## 1L-PtTeS/1L-PdS2
r2SCAN+rVV10 results
interface binding energy: 16.9 meV/Å²
van der Waals gap: 3.07 Å
interface dipole: 0.309 eV

## orthorhombic BiSbIn2O6 (space group #31), +2% [001] uniaxial strain
optB88-vdW results
volume: 14.4 Å3/atom

## monoclinic Cu2AsF6 (space group #15)
r2SCAN+U+rVV10 results
J_s: 0.098 T
Fermi-level spin polarization: -100 %

## Pd13Cu19 (space group Fm-3m)
r2SCAN results
bulk modulus B: 172 GPa

## 211 MAX phase chromium aluminum carbide, dilute substitutional fluorine impurity at the carbon site
r2SCAN results
remark: with a chemical potential of -0.06 eV for the replaced atom
heat of solution with respect to the pure elemental solute: -0.77 eV

## cubic In3P2O8 (space group #220)
r2SCAN results
square root of the per-axis mean-square displacement (MSD) of In at 0 K: 0.045 Å
square root of the per-axis mean-square displacement (MSD) of P at 0 K: 0.042 Å
square root of the per-axis mean-square displacement (MSD) of O at 0 K: 0.063 Å

## cubic Mn4MoTi (space group #216), substitutional copper impurity at the manganese site, 1 out of 16
PBEsol results
substitutional energy: 0.65 eV

## hexagonal Mo3TlSe3 (space group #176)
r2SCAN results
computed E_g (with SOC): 0.00 eV
lab value: band gap 0 eV (Fe3Te3Tl type, a metal, no gap)

## monoclinic FeTbSi2(001) (space group #11)
r2SCAN results
work function Φ: 4.55 eV

## orthorhombic InNi2Cu2Sb (space group #44), (1,1) superlattice
vdW-DF-cx results
volume: 14.6 Å3/atom

## CsNi3Ge4 (space group R-3m), no spin
r2SCAN+rVV10 results
volume: 19.1 Å3/atom

## monoclinic Co2Ir4MoTa (space group #6), (1,1) superlattice
PET-OMat-S (machine-learned potential) results
shear modulus (VRH average): 154.6 GPa
polycrystalline Young's modulus (Hill): 392.7 GPa
highest Γ-point phonon frequency of the simulation cell: 229.7 cm-1
polycrystalline Poisson's ratio ν (Hill average): 0.270
longitudinal wave velocity of the polycrystalline aggregate: 5.335 km s⁻¹
polycrystalline shear wave velocity: 2.994 km s⁻¹

## V5MoN6 (space group P-62m)
BEEF-vdW results
volume: 8.9 Å3/atom

## RuIrF6 (space group P312), at 600 K
r2SCAN results
phononic part of the thermal conductivity for heat flow along the crystallographic a axis: 3.9 W/mK
phonon thermal conductivity along b: 3.9 W/mK
LTC along the c-axis: 5.7 W/mK

## tetragonal tantalum dioxide (space group #88), [110]–[001] shear strain: +3%
MACE-MPA-0 (machine-learned potential) results
E_strained − E_unstrained: 2.987 meV atom⁻¹
shearing stress: 2.662 GPa

## hexagonal niobium diboride, +1.6% biaxial strain in (10-10), no Poisson relaxation
PBEsol+DMFT results
maximum long-time d-shell magnetic moment in the paramagnetic phase: 0.076 μB
largest instantaneous d-shell magnetic moment: 1.681 μB
mass enhancement factor: 1.069

## trigonal Pd2AcLiGe2 (space group #164)
r2SCAN results
per-atom electron population of the occupied Ac(6d) states: 2.1
band center ε_6d − E_F of occupied Ac states: -2.64 eV
per-atom electron population of the occupied Ac(5f) states: 0.4
band center ε_5f − E_F of occupied Ac states: -2.92 eV
per-atom electron population of the occupied Pd(4d) states: 9.3
band center ε_4d − E_F of occupied Pd states: -3.53 eV

## orthorhombic YBO2Se (space group #36)
HSE06 results
formation enthalpy: -2.65 eV/atom

## orthorhombic NiTaP (space group #62)
r2SCAN results
formation enthalpy: -0.81 eV/atom

## 1T-NiTe2 (space group P-3m1), (10-10) surface, ending in Te over Ni
r2SCAN+rVV10 results
surface formation energy: 0.70 J m⁻²

## monoclinic FeMgLa2O6 (space group #12)
r2SCAN+U results
volume: 12.0 Å3/atom

## Lu3SiN (space group Cmcm)
MACE-MPA-0 (machine-learned potential) results
remark: without LO-TO splitting
highest Γ-point phonon frequency: 429 cm-1

## rhombohedral SnMgBr6 (space group #148), +1.5% (0001) biaxial strain
r2SCAN results
volume: 29.5 Å3/atom

## monoclinic Zr2Te (space group #12)
r2SCAN+rVV10 results
unscreened plasma energy of the conduction electrons: 2.03 eV
minimum unscreened ħω_p over polarizations: 1.40 eV
energy of the lowest plasmon mode: 17.74 eV
solar absorptance of an opaque sample: 51 %
visible light transmittance of a 10 nm film: 32 %
energy width ΔE of the hyperbolic window: 0.00 eV